DFT results

Calculations on BaPdZnSn2 in I-4m2 with r2SCAN meta-GGA yield a volume of the conventional unit cell of 253.1 Å³ and a number of formula units Z of 2. Calculations on Li5PS4Cl2 in Amm2 with DFT (PBEsol) yield a conventional cell volume (Z = 2) of 433.2 Å³. With r2SCAN meta-GGA, we obtain for La3Fe2B2N3 in I4/mmm a cell volume of 288.4 Å³ and a number of formula units Z of 2. Calculations on lithium superoxide in Fm-3m with HSE06 hybrid DFT yield a unit cell volume of 93.48 Å³ and a number of atoms in the cell of 12.